First-principles data

According to rVV10, Pt₃ZrS₅Te₃ (space group No. 156) has a unit cell volume (12 atoms) of 272.9 Å³ and a volume per atom of 22.74 Å³. At the r2SCAN meta-GGA level, SnTa₂O₆ (space group No. 7) shows a cell volume of 241.2 Å³ and a number of atoms in the cell of 18.